r2SCAN predicts that the calcium platinum oxide Ca<sub>2</sub>PtO<sub>4</sub> (space group No. 65) has an atomic volume of 14 Å^3/atom.